crystal & space group & functional & result \\
\hline
cubic antiperovskite Na$_3$OI & - & SevenNet-0 (machine-learned potential) & cell volume 105.8 Å³; number of atoms in the cell 5 \\
CoNb$_2$O$_6$ & C2/m & PET-OMat-S (machine-learned potential) & cell volume (18 atoms) 231.2 Å³ \\
Eu4RuRh6Si6 & Im-3m & PBE+U & cell volume 606.6 Å³; number of formula units Z 2 \\
CaLaYPo$_4$ & Cm & r2SCAN+rVV10 & cell volume (14 atoms) 536.5 Å³; volume per atom 38.32 Å³ \\
W$_3$MoSe$_8$ & P6$_3$/mmc & GFN1-xTB (tight binding) & cell volume (24 atoms) 457.1 Å³; volume per atom 19.05 Å³ \\
alpha′-Ag$_3$In & - & PBEsol & cell volume (4 atoms) 70.95 Å³ \\
trigonal Te & P3$_1$21 & r2SCAN+D3(BJ) & cell volume 102.4 Å³; number of atoms in the cell 3; volume per atom 34.15 Å³ \\
Sc6Mo7 & R-3m & r2SCAN & cell volume (hexagonal axes) 739.4 Å³; number of atoms in the cell 39 \\
anti-rutile Ti$_2$N & - & PBEsol & cell volume 72.18 Å³; number of formula units Z 2 \\
Zr$_5$Si$_4$ & P4$_1$2$_1$2 & r2SCAN & cell volume (Z = 4) 666.0 Å³ \\
K2Se5 & C2/m & r2SCAN & cell volume (14 atoms) 408.9 Å³ \\
MgTi$_6$N$_8$ & Fm$\bar{3}$m & r2SCAN & cell volume (60 atoms) 586.8 Å³ \\